Calculations on Ba2AgAu [#11] with r²SCAN yield a theoretical Eg^SOC of 0.00 eV.
With r²SCAN, we obtain for Sr4Cu2WMoO12 [P4/m] a theoretical Eg^SOC of 0.88 eV.
With r²SCAN, we obtain for ScRh2Sn [#225] a theoretical Eg^SOC of 0.00 eV.
With HSE, we obtain for IrPtP [#14] a theoretical Eg^SOC of 0.00 eV.